DFT results

Calculations on Al2Ge2O7 (space group P2_1/c) with MACE-MPA-0 (machine-learned potential) yield a unit cell volume of 258.7 Å³ and a number of formula units Z of 2.

Calculations on Ni4BeAl (space group P4/mmm) with DFT (r2SCAN) yield a unit cell volume (Z = 2) of 122.4 Å³.

Calculations on GaB2N2P (space group Amm2) with r2SCAN+rVV10 yield a unit cell volume of 313.2 Å³, a number of atoms in the cell of 24 and a volume per atom of 13.05 Å³.

With PET-OMAD-S (machine-learned potential), we obtain for CuSn4AuBi4 (space group C2) a unit cell volume (Z = 2) of 527.0 Å³.

With rigid-ion Morse (force field), we obtain for LiAlO2 (lithium aluminate) (space group R-3m) a unit cell volume (hexagonal axes, 12 atoms) of 119.4 Å³.

Calculations on CsSnI3 (cesium tin iodide) (space group Cmcm) with DFT (r2SCAN) yield a unit cell volume (Z = 4) of 912.2 Å³.

With r2SCAN+U, we obtain for LiFe3Cr2O8 (space group Imm2) a unit cell volume (28 atoms) of 290.4 Å³.

Calculations on Nb2CuC MAX phase with r2SCAN+SOC yield a unit cell volume of 111.7 Å³, a number of formula units Z of 2 and a volume per atom of 13.97 Å³.

With DFT (r2SCAN), we obtain for MgCd2Se2S (space group Cmc2_1) a unit cell volume (Z = 4) of 640.6 Å³ and a volume per atom of 26.69 Å³.

With r2SCAN+U+rVV10, we obtain for Cs3CoBr5 (space group I4/mcm) a unit cell volume of 1358 Å³ and a number of atoms in the cell of 36.

Calculations on Sr3Cu2O4Cl2 (space group I4/mmm) with r2SCANh yield a unit cell volume (22 atoms) of 350.9 Å³ and a volume per atom of 15.95 Å³.

With DFT (PBEsol), we obtain for Mg2PbS3 (space group P-3m1) a unit cell volume of 120.4 Å³, a number of formula units Z of 1 and a volume per atom of 20.06 Å³.

With HSE03, we obtain for Ti2Cd (space group P6_3/mmc) a unit cell volume (6 atoms) of 111.0 Å³ and a volume per atom of 18.50 Å³.

With r2SCAN+rVV10, we obtain for Tl2MgSnS4 (space group I-42m) a unit cell volume of 398.7 Å³ and a number of atoms in the cell of 16.

Calculations on CuBiPCl (space group P3m1) with MACE-MPA-0+D3(BJ) (machine-learned potential) (remark: doubtful: it relaxed to a cell whose proportions differ from the given one's by over 8%) yield a unit cell volume (Z = 1) of 80.08 Å³ and a volume per atom of 20.02 Å³.

With DFT (LDA), we obtain for Sr2HfZrS2O4 (space group I4/m) a unit cell volume of 326.3 Å³, a number of formula units Z of 2 and a volume per atom of 16.31 Å³.

With SevenNet-l3i5+D3(BJ) (machine-learned potential), we obtain for Al4TeSe2S (space group P3m1) a unit cell volume of 206.0 Å³ and a number of formula units Z of 1.

With r2SCAN+rVV10, we obtain for KLi6TaO6 (space group R-3m) a unit cell volume (hexagonal axes, 42 atoms) of 414.1 Å³ and a volume per atom of 9.860 Å³.

With optB88-vdW, we obtain for Mo2IrRh (space group P4/mmm) a unit cell volume (4 atoms) of 59.74 Å³ and a volume per atom of 14.93 Å³.

Calculations on FeCo5Ga4 (space group R-3m) with DFT (r2SCAN) yield a unit cell volume (hexagonal axes) of 347.7 Å³ and a number of formula units Z of 3.

With DFT (r2SCAN), we obtain for TiTaO4 (space group C2/m) a unit cell volume of 312.1 Å³ and a number of formula units Z of 4.

With r2SCAN+D3(BJ), we obtain for Hf4TeS3H4Br4 (space group R3m) a unit cell volume (hexagonal axes) of 896.7 Å³, a number of atoms in the cell of 48 and a volume per atom of 18.68 Å³.

With DFT (r2SCAN), we obtain for MgPtIn2 (space group Cmcm) a unit cell volume (16 atoms) of 331.5 Å³ and a volume per atom of 20.72 Å³.

With DFT (PBEsol), we obtain for HgSO4 (mercuric sulfate) (space group Pmn2_1) a unit cell volume (Z = 2) of 154.2 Å³.